MS2 predicts that TiAsH [F-43m] has a volume of 15.7 Å3/atom.